Computed values

| Formula | Symmetry | Case | measured | Functional | Remark | Effective mass of electrons [m₀] |
|---|---|---|---|---|---|---|
| monoclinic YSc4GaN6 | P2/m, #10 | - | - | DFT-r2SCAN | - | 0.29 |
| monoclinic In5Br3I2 | C2/m, #12 | - | - | DFT (LDA) | - | 0.19 |
| C7H10BrNO4S | P-1 | - | - | r2SCAN+rVV10 | - | 4.00 |
| orthorhombic H3GaNF3 | Aem2, #39 | +2.25% (010) biaxial strain, out-of-plane dimension fixed | - | GLLB-SC | - | 0.61 |
| CsCl-type barium monotelluride | - | - | - | r2SCAN+rVV10 | - | 0.35 |
| monoclinic tungstic oxide | P2_1/c, #14 | +3% shear, axes [010] and [001] | unstrained WO3 (P21/c): electron mass = 0.9 m_e (298 K, approximate value) | DFT-r2SCAN | - | 0.47 |
| triclinic C34H44 | P-1, #2 | P = 0.5 GPa | - | rVV10 | doubtful: the cell isn't fully relaxed | 3.89 |
| triclinic Mg2MnMoO6 | P1, #1 | - | - | r2SCAN+U | - | 1.70 |
| monoclinic HgIn5Br6 | C2/m, #12 | - | - | r2SCAN+rVV10 | - | 0.82 |
| monoclinic Cu(NH3)2Br | C2/c, #15 | - | - | r2SCAN+rVV10 | - | 0.51 |
| C6H10N4 | P21/c | - | - | r2SCAN+rVV10 | - | 2.20 |
| monoclinic Rb2YPuS4 | P2/m, #10 | - | - | r2SCAN+rVV10 | - | 10.00 |
| rhombohedral Cs3Cu3As2 | R-3m, #166 | - | - | DFT-PBEsol | doubtful | 0.52 |
| triclinic Mn3(P2O7)2 | P1, #1 | - | - | r2SCAN+U | - | 11.00 |
| Ba3Lu2MoO9 | P-3m1 | - | - | DFT-r2SCAN | - | 1.40 |
| rhombohedral Ca3MgC4N8 | R-3m, #166 | - | - | DFT-PBEsol | - | 0.60 |